{"formula": "tetragonal Y4CBi2", "sg": "I4/mmm", "xc": "r2SCAN+rVV10", "wavelength (dip in reflectance) [nm]": 660, "reflectance (dip in reflectance) [%]": 25}
{"formula": "hexagonal TaVGaC (tantalum vanadium gallium carbide)", "sg": "P63mc", "xc": "r²SCAN", "wavelength (dip in reflectance) [nm]": 630, "reflectance (dip in reflectance) [%]": 44}
{"formula": "rhombohedral Sc8CO3N4", "sg": "R-3m", "xc": "r²SCAN", "wavelength (dip in reflectance) [nm]": 700, "reflectance (dip in reflectance) [%]": 5}
{"formula": "hexagonal intermetallic ScPd3Ga2", "sg": "P63/mmc", "xc": "r²SCAN", "wavelength (dip in reflectance) [nm]": 570, "reflectance (dip in reflectance) [%]": 35}
{"formula": "cubic intermetallic TiV4Mo", "sg": "F-43m", "xc": "r²SCAN", "wavelength (dip in reflectance) [nm]": 390, "reflectance (dip in reflectance) [%]": 50}
{"formula": "rhombohedral intermetallic Sc4NiPt2Ag", "sg": "R-3m", "xc": "r²SCAN", "wavelength (dip in reflectance) [nm]": 460, "reflectance (dip in reflectance) [%]": 25}
{"formula": "LaIr2GeP", "sg": "P4/nmm", "xc": "r²SCAN", "wavelength (dip in reflectance) [nm]": 480, "reflectance (dip in reflectance) [%]": 39}
{"formula": "hexagonal Ti4CuZnC2 (titanium copper zinc carbide)", "sg": "P-6m2", "xc": "r²SCAN", "wavelength (dip in reflectance) [nm]": 610, "reflectance (dip in reflectance) [%]": 39}